At the r²SCAN level, Hf4CAs2N (space group P-3m1) shows a shear modulus of 122 GPa, a Young's modulus of 299 GPa, a Poisson ratio of 0.23, a density of 11.9 g/cm³, a hydrostatic bulk modulus of 184 GPa and a universal anisotropy index of 0.25.
At the r2SCAN+rVV10 level, Sm3RuGa3 (space group C2/m) shows a shear modulus of 36 GPa and a Young's modulus of 93 GPa.
At the r²SCAN level, orthorhombic CuGeO3 (space group Pmma) shows a shear modulus of 29 GPa and a Young's modulus of 72 GPa.
According to r²SCAN, Ca5Al2Si2N8 (space group Pbcn) has a shear modulus of 82 GPa and a Young's modulus of 206 GPa.
At the r2SCAN+U level, MnZr(BO3)2 (space group R-3) shows a shear modulus of 66.9 GPa, a Young's modulus of 174 GPa, a Poisson ratio of 0.30, a density of 4.21 g/cm³, a hydrostatic bulk modulus of 141 GPa and a universal anisotropy index of 0.85.
At the r²SCAN level, Ru5Pt4 (space group I4/mmm) shows a shear modulus of 170 GPa, a Young's modulus of 430 GPa, a Poisson ratio of 0.26, a density of 16.6 g/cm³, a hydrostatic bulk modulus of 304 GPa and a universal anisotropy index of 0.11.
At the r²SCAN level, DyNiIn2 (space group Cmcm) shows a shear modulus of 46.0 GPa, a Young's modulus of 118 GPa, a Poisson ratio of 0.28, a density of 9.16 g/cm³, a hydrostatic bulk modulus of 90.3 GPa and a universal anisotropy index of 0.94.
According to r²SCAN, Sr2Cu4Zn5 (space group Fmmm) has a shear modulus of 22.4 GPa and a Young's modulus of 59.8 GPa.